formula  space group  case  method  remark  substitution energy [eV]
trigonal Ta₂N  P3̄1m, #162  substitutional oxygen impurity at the nitrogen site (site 2 of 2), 1/9 substitution  HSE06  doubtful: it includes the strain energy of another functional's geometry  -0.10
rhombohedral ZnSiO₃  R3m, #160  substitutional indium impurity at the zinc site, 1/7 substitution  r2SCAN  doubtful  1.50
tetragonal Au₄LaBa  I4̄m2, #119  substitutional copper impurity at the gold site (site 1 of 2), 1/20 substitution  r2SCAN  -  0.80
α-FeSi₂  -  substitutional germanium impurity at the silicon site, 1/16 substitution  r2SCAN  -  0.73
L10 CuAu  P4/mmm, #123  substitutional titanium impurity at the copper site, 1/16 substitution  LDA  doubtful: it includes the strain energy of another functional's geometry  -1.07
rhombohedral Ti₃La₄O₁₂  R3̄, #148  substitutional bismuth impurity at the titanium site (site 2 of 2), 1/6 substitution  r2SCAN  doubtful: two programs disagree under PBEsol  8.65
Mn5Si3-type Zr5Si3  P63/mcm  Fe substituting for Si, 1 in 12  r2SCAN  -  2.94
orthorhombic V₃CaSb₄  Fmmm, #69  substitutional germanium impurity at the antimony site (6-fold site), 1/16 substitution  optPBE-vdW  doubtful: it includes the strain energy of another functional's geometry  -0.59
cubic W₄NbZr  F4̄3m, #216  substitutional iron impurity at the tungsten site, 1/16 substitution  MACE-MPA-0 (machine-learned potential)  -  0.16
cubic Pd₁₃Te₃  Fd3̄m, #227  substitutional bromine impurity at the tellurium site (site 2 of 2), 1/6 substitution  r2SCAN  -  1.66
monoclinic Sc₃SiS₂  C2/m, #12  substitutional indium impurity at the scandium site (site 1 of 2), 1/15 substitution  r²SCAN+SOC  -  3.48
monoclinic Ga₃InP₃Sb  Pm, #6  substitutional cadmium impurity at the indium site, 1/4 substitution  HSE06  doubtful  0.93
tetragonal Rh₄TiZr₃  P4/mmm, #123  substitutional hafnium impurity at the zirconium site (12-fold site), 1/12 substitution  MACE-MPA-0 (machine-learned potential)  -  -0.21
TiRhP  P31m  Se substituting for P (next to 6 Rh and 3 Ti), 1 in 9  r2SCAN  -  1.43
Hf8C4N3  C2/m  Zr substituting for Hf (next to 4 C and 1 N), 1 in 16  HSE06  doubtful: it includes the strain energy of another functional's geometry  0.02
In4AlP4As  I-4m2  Si substituting for Al, 1 in 5  PET-OMat-S (machine-learned potential)  -  1.30